Calculated properties

## Sn2HfGeAs4 (space group Cm, #8)
PBEsol results
unit cell volume (16 atoms): 447.7 Å³
volume per atom: 27.98 Å³

## γ-TiCu (space group P4/nmm)
LDA results
cell volume (Z = 2): 53.51 Å³

## CdBAsO5 (space group P3121)
PBEsol results
unit cell volume: 268.2 Å³
number of formula units Z: 3

## Y2MgZrO6 (space group P21/c, #14)
r2SCAN results
unit cell volume: 244.0 Å³
number of atoms in the cell: 20
volume per atom: 12.20 Å³